DFT results

r2SCAN predicts that KHgAsO4 [I-4] has an energy above hull of 40 meV/atom, a cohesive energy of 3.50 eV/atom, a density of 4.61 g/cm³ and a formation energy with spin-orbit coupling of -1.278 eV/atom.
r2SCAN+rVV10 gives CsAgBiCl6 [C2] an energy above hull of 80 meV/atom, a cohesive energy of 2.85 eV/atom, a density of 3.51 g/cm³ and a formation energy with spin-orbit coupling of -1.203 eV/atom.
r2SCAN+U predicts that Fe2(SO4)3 [R-3] has an energy above hull of 0.0 meV/atom and a density of 3.02 g/cm³. Experiment gives Fe2(SO4)3 (R-3) a density of 3.1 g/cm³ (rhombohedral, 298 K).
r2SCAN predicts that Sr2CeOsO6 [P21/c] has an energy above hull of 52 meV/atom, a cohesive energy of 5.97 eV/atom, a density of 7.04 g/cm³ and a formation energy with spin-orbit coupling of -2.705 eV/atom.